Calculated properties

Q: What does PBEsol, at 300 K with vibrations give for intermetallic NaTmPb₂ (P4/mmm, no. 123)?
A: The finite-temperature volume V at 300 K (DFT-PBEsol, vibrations included) is 27.88 Å3/atom.

Q: What does DFT-PBEsol give for niobium ruthenium silicide (NbRuSi) (F4̄3m, no. 216)?
A: The mass density is 7.348 g/cm³, the average nearest-neighbor distance is 2.535 Å, the length of lattice vector a is 5.855 Å and the avg. NN distance at the Nb site (4 neighbors) is 2.535 Å.

Task: estimate the r2SCAN+rVV10 result for intermetallic LiCu(211) surface (Pm3̄m, no. 221).
Answer: work function 2.9 eV

Q: What does DFT-r2SCAN give for lithium beryllium oxide (Li₆BeO₄) (Pban, no. 50)?
A: The mass density is 2.20 g/cm³, the energy above the lowest-energy combination of other phases is 95 meV atom⁻¹ and the E_coh is 4.31 eV atom⁻¹.